Formula & Space group & Method & Net moment [μB per atom] \\
\hline
Tl$_2$CuIrCl$_6$ & R3 & r2SCAN+rVV10 & 0.00 \\
MoN$_2$H$_2$ & R3m & vdW-DF3-opt2 & 0.00 \\
MgCoNi$_2$B$_2$ & P6$_2$ & r2SCAN & 0.00 \\
SrPdCd$_2$ & Cmcm & r2SCAN & 0.00 \\